Pt1 Sn2 Sr1 (P2₁/m)
functional: r2SCAN meta-GGA
maximum ρλ over the transport axes: 28.9 ×10⁻¹⁶ Ω m²

Ca3 Pt4 Si2 (C2/m)
functional: r2SCAN meta-GGA
maximum ρλ over the transport axes: 47.8 ×10⁻¹⁶ Ω m²

Fe1 Ge2 Sr1 (P2₁/m)
functional: r2SCAN meta-GGA
maximum ρλ over the transport axes: 87.6 ×10⁻¹⁶ Ω m²

Fe1 Ga2 Ir4 Mg1 (P4/mmm)
functional: r2SCAN meta-GGA
maximum ρλ over the transport axes: 26.1 ×10⁻¹⁶ Ω m²
current spin polarization: 51 %

Au4 Ba3 P2 (C2/m)
functional: r2SCAN+rVV10
maximum ρλ over the transport axes: 729 ×10⁻¹⁶ Ω m²

Fe1 Mn1 P2 Pa1 (I-4m2)
functional: r2SCAN meta-GGA
maximum ρλ over the transport axes: 44.4 ×10⁻¹⁶ Ω m²

Au2 Pd3 Zn1 (Cmmm)
functional: r2SCAN meta-GGA
maximum ρλ over the transport axes: 18.6 ×10⁻¹⁶ Ω m²

Ag1 Mg1 Si2 Sr1 (I-4m2)
functional: r2SCAN meta-GGA
maximum ρλ over the transport axes: 23.7 ×10⁻¹⁶ Ω m²

Au1 La2 Sr1 (P4mm)
functional: r2SCAN meta-GGA
maximum ρλ over the transport axes: 33.3 ×10⁻¹⁶ Ω m²
current spin polarization: -8 %

Au1 Ca1 La1 Rh1 (Amm2)
functional: r2SCAN meta-GGA
maximum ρλ over the transport axes: 21.1 ×10⁻¹⁶ Ω m²

Co14 Fe1 Ir1 (Amm2)
functional: r2SCAN meta-GGA
maximum ρλ over the transport axes: 12.1 ×10⁻¹⁶ Ω m²
current spin polarization: 60 %

Sr2PtSn3 (Cm)
functional: r2SCAN meta-GGA
maximum ρλ over the transport axes: 63.6 ×10⁻¹⁶ Ω m²

Cu4 Ge3 La2 Zn1 (P-4m2)
functional: r2SCAN meta-GGA
maximum ρλ over the transport axes: 23.2 ×10⁻¹⁶ Ω m²

Ba1 Rh3 Zn2 (P6/mmm)
functional: r2SCAN meta-GGA
maximum ρλ over the transport axes: 17.3 ×10⁻¹⁶ Ω m²

Cu3 La4 O4 Se4 (I-42m)
functional: r2SCAN meta-GGA
maximum ρλ over the transport axes: 178 ×10⁻¹⁶ Ω m²

B1 Cr1 Fe1 (C2/m)
functional: r2SCAN meta-GGA
maximum ρλ over the transport axes: 21.9 ×10⁻¹⁶ Ω m²